Within optB86b-vdW, SnO (space group P21/c) is found to have a total magnetic moment of 0.00 μB/formula unit.